DFT results

Cu2CdSnSe3S (space group Cm); r²SCAN; constant-volume heat capacity at 50 K 77.6 J/(mol K); constant-volume heat capacity at 100 K 138.4 J/(mol K); constant-volume heat capacity at 200 K 179.2 J/(mol K); constant-volume heat capacity at 298 K 189.6 J/(mol K); constant-volume heat capacity at 600 K 196.8 J/(mol K); constant-volume heat capacity at 1000 K 198.4 J/(mol K)
K7Fe5S10 (space group C2/c); r²SCAN+rVV10; constant-volume heat capacity at 50 K 169 J/(mol K); constant-volume heat capacity at 100 K 334 J/(mol K); constant-volume heat capacity at 200 K 466 J/(mol K); constant-volume heat capacity at 298 K 506 J/(mol K); constant-volume heat capacity at 600 K 537 J/(mol K); constant-volume heat capacity at 1000 K 546 J/(mol K)
Tb₃CuSiS₇ (space group #173); r²SCAN; constant-volume heat capacity at 50 K 71 J/(mol K); constant-volume heat capacity at 100 K 156 J/(mol K); constant-volume heat capacity at 200 K 238 J/(mol K); constant-volume heat capacity at 298 K 266 J/(mol K); constant-volume heat capacity at 600 K 290 J/(mol K); constant-volume heat capacity at 1000 K 296 J/(mol K)
Heusler ScPd₂Sn (space group #225); r²SCAN; constant-volume heat capacity at 50 K 45.6 J/(mol K); constant-volume heat capacity at 100 K 75.6 J/(mol K); constant-volume heat capacity at 200 K 92.4 J/(mol K); constant-volume heat capacity at 298 K 96.4 J/(mol K); constant-volume heat capacity at 600 K 98.8 J/(mol K); constant-volume heat capacity at 1000 K 99.6 J/(mol K)